DFT results

[DFT (PBEsol)] Sc2TiZnN (P4/mmm), neutral H interstitial, 30-atom cell: density of states within about 0.4 eV of the Fermi level = 0.543 states/eV per atom
[r2SCAN meta-GGA] Y2Cu3AgAl4 (P-4m2): shear modulus = 44.1 GPa, Young's modulus = 115 GPa, Poisson ratio = 0.31, density = 5.48 g/cm³, hydrostatic bulk modulus = 98.3 GPa, universal anisotropy index = 0.32
[r2SCAN meta-GGA] Cs2UO4 (I4/mmm), at 600 K: median speed (heat carriers along the best direction) = 1.8 km/s, median lifetime (heat carriers along the best direction) = 2.8 ps
[r2SCAN meta-GGA] Sr2NF (Fd-3m): highest phonon frequency = 480 cm-1, highest longitudinal phonon frequency at gamma = 479 cm-1, mean phonon frequency = 195 cm-1, Debye temperature of the mean phonon frequency = 375 K, widest phonon gap = 45 cm-1, zero point energy = 36.3 meV/atom
[r2SCAN meta-GGA] ScTi3N4 (R-3m): mean linear thermal expansion at 300 K in the full quasi-harmonic approximation by r2SCAN = 7.6 10⁻⁶/K, share of the positive part of the expansion at 300 K that modes with a negative Grüneisen parameter cancel, by r2SCAN = 0.00 %
[MACE-MPA-0 (machine-learned potential)] Cu3Li (Pm-3m): formation energy = -0.03 eV per atom
[r2SCAN + spin-orbit coupling] Ni3Pd2Pt3 (Pmmm): magnetic anisotropy energy = 0.47 meV per magnetic atom, magnetic anisotropy field = 11 T, magnetic hardness parameter = 3.53, bound on the energy product = 42 kJ/m³, spin magnetisation = 0.46 T
[r2SCAN+D3(BJ)] VTe5 (Cmcm), sheet, 1 layer: cleavage energy = 0.31 J/m²